Calculations on nitrogen at the oxygen position in xenotime terbium phosphate (in the growth that favours it most) with r2SCAN with HSE06 band edges yield a formation energy in the 0 charge state with the Fermi level at the valence band maximum of 2.21 eV and a formation energy in the -1 charge state with the Fermi level at the valence band maximum of 5.08 eV.

Calculations on Cr2Rh2N [R-3m] with r²SCAN yield a shear modulus G of 133 GPa, a Young modulus of 330 GPa, a Poisson's ratio (μ) of 0.24, a crystal density of 9.34 g/cm3, a bulk modulus B of 212 GPa and an elastic anisotropy index Aᵁ of 0.26.

With r²SCAN, we obtain for HfRh5P [P4/mmm] a cell volume per atom of 14.6 A^3/atom.

Calculations on Nb3Si2 [P4/mbm] with r²SCAN yield a sum of the 0 K compliance matrix elements S11 and S12 of 2.53 1/TPa, an elastic compliance S13 at 0 K of -1.04 1/TPa and an elastic compliance S33 at 0 K of 4.12 1/TPa.